Computed values

Sc4InC2As in P-6m2; r2SCAN; plasma frequency: 4.62 eV; rms Fermi velocity: 6.87 ×10⁵ m/s; resistivity times mean free path: 19.2 ×10⁻¹⁶ Ω m²; lowest plasma frequency: 0.13 eV; highest plasma frequency: 5.66 eV; resistivity times mean free path along best axis: 12.8 ×10⁻¹⁶ Ω m²